At the SCAN level, Rb3ReH6 (No. 225) shows a D(E) averaged from about 0.2 eV below to about 0.2 eV above EF of 0.610 states/eV per atom, a near-EF spin polarization of -100 % and a largest local magnetic moment (spin contribution) of 1.882 μB. According to r2SCAN meta-GGA, CaTi2S4 (No. 12) has an orbital-resolved DOS at EF for Ca 3d (eV⁻¹ per Ca atom) of 0.045, an orbital-resolved DOS at EF for Ti 3d (eV⁻¹ per Ti atom) of 0.66 and an orbital-resolved DOS at EF for S 3p (eV⁻¹ per S atom) of 0.050. At the r2SCAN meta-GGA level, Ti(0001)/4H-SiC(0001) contact with an interfacial F interstitial (sheet concentration of 3.05×10¹⁴ atoms/cm²) (remark: the cell has a built-in field; a lone dopant may differ; an idealized interface; this method failed its lab check on Si and Ge) shows an electron barrier height of 0.96 eV and a p-type Schottky barrier height of 1.64 eV. At the r2SCAN meta-GGA level, ZrFe6Sn6 (No. 191) shows a small-sphere absorption in water over the 400–700 nm range of 11 μm²/μm³ and a small-sphere absorption in water over the 700–1350 nm range of 4.0 μm²/μm³.